Calculated properties

According to LDA, V3Cr2 (R-3m) has a density of states within about 0.2 eV of the Fermi energy of 0.876 states/eV per atom. According to r2SCAN, InRhSbO6 (P-31c) has an average spin moment ms per Rh site including the moments it induces of 1 μB. At the r2SCAN+rVV10 level, AgCdBr4 (P2/m) shows a minimum silver–bromine bond distance d_min of 2.64 angstrom and a minimum cadmium–bromine bond distance d_min of 2.71 angstrom. According to r2SCAN, IrPd3Al4 (P4/mmm) has a spectral position of the reflectivity minimum of 480 nm and a R_min at the reflectivity dip of 28 %.